Simulation summary

baddeleyite (zirconia), C–N complex (C_{O}–N_{O}) by DFT-HSE06 (remark: a level of C_O–N_O may be missing) => binding energy Eb (energy released on pairing) for C_{O}^{3+} + N_{O}^{1-} ⇌ (C_{O}–N_{O})^{2+} 2.60 eV, binding energy Eb (energy released on pairing) for C_{O}^{2+} + N_{O}^{1-} ⇌ (C_{O}–N_{O})^{1+} 2.43 eV, binding energy Eb (energy released on pairing) for C_{O}^{2-} + N_{O}^{1-} ⇌ (C_{O}–N_{O})^{3-} -0.40 eV